First-principles data

Formula, Space group, Case, Functional, Remark, Result
CaNiCuGa2, I-4m2, -, r2SCAN, -, Ca 3d contribution to N(E_F) in states per eV per Ca atom 0.42; Ni 3d contribution to N(E_F) in states per eV per Ni atom 0.64; Cu 3d contribution to N(E_F) in states per eV per Cu atom 0.11; Ga 4s contribution to N(E_F) in states per eV per Ga atom 0.058; Ga 4p contribution to N(E_F) in states per eV per Ga atom 0.52
AuPd2Zn, I4/mmm, -, r2SCAN, -, (ρλ)_ab 14.86 10⁻¹⁶ Ω m²; ρ_0λ along c 9.505 10⁻¹⁶ Ω m²
intermetallic Ru2Ni, No. 15, -, LDA, -, electronic density of states near the Fermi level (within about 0.2 eV) 1.044 states/eV per atom
thiourea (CH4N2S), No. 26, -, r2SCAN+rVV10, -, "c-axis hole mass m_h,c 0.85 m_0; b-axis hole effective mass 1.8 m_0"
double perovskite LiLa2NbO6, -, -, WC, -, theoretical minimum direct band gap 3.519 eV
CeAmZr2O7, Imma, -, HSE06, -, theoretical E_g^dir 2.49 eV
magnesium indium telluride (MgIn2Te4), No. 111, -, PBEsol+D3(BJ), without LO-TO splitting, highest optical phonon frequency at Γ 286 cm^-1
Na2PdF6, P321, -, r2SCAN, -, energy above the convex hull 0.0 meV per atom; cohesion energy 3.54 eV/atom; calculated density 3.52 g/cm^3
intermetallic Ca2Zn5Al, No. 63, -, r2SCAN, -, electronic density of states at the Fermi level N(E_F) 0.50 per eV per atom
copper iron indium selenide (CuFe2InSe4), No. 121, -, r2SCAN, -, 1D u_rms(Cu) at 0 K 0.054 Å; 1D u_rms(Fe) at 0 K 0.050 Å; 1D u_rms(In) at 0 K 0.043 Å; 1D u_rms(Se) at 0 K 0.044 Å
V2AlC MAX phase, P63/mmc, dilute Cr solute, r2SCAN, it replaces V; with a chemical potential of -0.86 eV for the replaced atom, solution energy relative to the elemental solute 0.13 eV
calcium yttrium boride (CaYB), No. 63, -, r2SCAN, -, V_zz(Ca) 2.97 ×10²¹ V/m²; electric field gradient asymmetry η at the calcium nucleus 0.48; magnitude of C_Q(Ca) 2.93 MHz; highest NQR transition frequency for Ca 0.612 MHz; V_zz(Y) 5.11 ×10²¹ V/m²; electric field gradient asymmetry η at the yttrium nucleus 0.30
La2FeGe4, Amm2, -, r2SCAN, doubtful, average volume per atom 22.4 A^3/atom
"cubic BaSnO3(110) with a cubic KMgF3(110) overlayer, coincidence cell 3", -, -, r2SCAN+rVV10 with HSE06 band edges, -, ΔE_v (film relative to the substrate) -2.74 eV; ΔE_c (film relative to the substrate) 4.47 eV
La11Pd4Ga9, Cmmm, -, r2SCAN, -, 5d orbital population per La atom (occupied states) 2.1; centre of gravity of the occupied La 5d states with respect to the Fermi energy -2.08 eV; 4f orbital population per La atom (occupied states) 0.2; centre of gravity of the occupied La 4f states with respect to the Fermi energy -1.43 eV; 4d orbital population per Pd atom (occupied states) 9.1; centre of gravity of the occupied Pd 4d states with respect to the Fermi energy -3.61 eV
intermetallic IrNiCu4Ag, No. 8, -, r2SCAN+rVV10, doubtful: it includes the strain energy of another functional's geometry, ΔH_f 0.18 eV/atom
strontium copper oxide (Sr16Cu8O23), No. 2, "(010) surface plane, top layer O (out of SrO), then Cu, Sr (out of SrO), O (out of SrO), O, Sr, O, Sr (out of SrO) and Cu, from the bulk band edges", r2SCAN, -, E_vac − E_VBM 4.22 eV
sodium rhodium fluoride (Na3RhF7), No. 8, -, r2SCAN, -, energy above the convex hull 56 meV per atom; cohesion energy 3.77 eV/atom; calculated density 3.42 g/cm^3
ZnZrF6, Fm-3m, electrons, HSE06+SOC, "The electrons are so heavy that they may hop rather than move in bands, which the calculation assumes", Seebeck coefficient at 600 K and a carrier concentration of 1e+18 cm⁻³ -907 μV/K; Seebeck coefficient at 600 K and a carrier concentration of 1e+19 cm⁻³ -709 μV/K; Seebeck coefficient at 600 K and a carrier concentration of 1e+20 cm⁻³ -510 μV/K; Seebeck coefficient at 600 K and a carrier concentration of 1e+21 cm⁻³ -311 μV/K
cobalt aluminum silicide (Co4Al5Si), No. 12, "(010) surface plane, 4.0 Å thick film", r2SCAN, -, workfunction 4.62 eV
C10H24BrN2NaO5, No. 5, hole transport, HSE06+SOC, "The holes are so heavy that they may hop rather than move in bands, which the calculation assumes", maximum PF/τ at 300 K 1.6 ×10¹⁰ W/(m K² s); maximum PF/τ at 600 K 1.1 ×10¹⁰ W/(m K² s); maximum PF/τ at 900 K 0.82 ×10¹⁰ W/(m K² s)
barium zinc ruthenium oxide (Ba6ZnRu2O12), No. 12, T = 300 K, r2SCAN, -, phonon thermal conductivity in the a direction inside one 100 nm grain 2.5 W/m-K; intragranular κ_lat along the b axis (grain size 100 nm) 2.9 W/m-K; c-axis κ_ph within one 100 nm crystallite 2.3 W/m-K
C15 ZrFe2, -, "(100) surface plane, top layer 2 Fe, then Zr", r2SCAN, -, workfunction 3.89 eV
Ca2Cu15Ga2, R-3m, -, r2SCAN, -, Cu–Cu nearest-neighbor distance 2.45 Å; Ga–Ga nearest-neighbor distance 2.54 Å; shortest Ca–Cu distance 3.01 Å